DFT results

## Sn2Pd4Mg [R-3m]
r2SCAN results
average Mg Bader charge: 1.61 e
average Pd Bader charge: -0.68 e
average Sn Bader charge: 0.55 e

## Ni6AlSi [P4/mmm]
r2SCAN results
bulk modulus B: 220 GPa

## Cd2MgSe3 [Cmc2_1]
r2SCAN+rVV10 results
ΔEf: -0.97 eV/atom

## VTi2B6 [P6/mmm]
r2SCAN results
spectral extent of optical hyperbolicity: 0.00 eV
average interband dielectric loss factor ε″ over the 800–2500 nm band: 24

## IrSbTe [P2_13]
HSE06 results
computed direct band gap: 1.62 eV
ρ: 11.15 g/cm3
energy relative to the most stable decomposition products: -115 meV/atom
experiment: density = 11.2 g/cm³ (pyrite type, 298 K, ordered, X-ray density)

## Ni2ErGe2 [I4/mmm]
r2SCAN results
Ni-site Vzz: 0.68 ×10²¹ V/m²
nickel electric field gradient (EFG) asymmetry parameter: 0.00
magnitude of e²qQ/h at the Ni site: 2.66 MHz
max. NQR freq. (Ni): 1.33 MHz
Ge-site Vzz: 7.15 ×10²¹ V/m²
germanium electric field gradient (EFG) asymmetry parameter: 0.00

## TiAu [P4/mmm], (101) surface, ending in TiAu over TiAu
r2SCAN results
electron work function: 4.40 eV

## Sc2YON2 [P3m1]
r2SCAN results
reflectance difference between polarizations at 633 nm: 8 points
mean interband contribution to Im ε between 800 and 2500 nm: 13.3
volume-normalized absorption cross-section of a small spherical particle in water, averaged over λ = 700–1350 nm: 25.7 μm² per μm³
volume-normalized absorption cross-section of a small spherical particle in water, averaged over λ = 400–700 nm: 21.4 μm² per μm³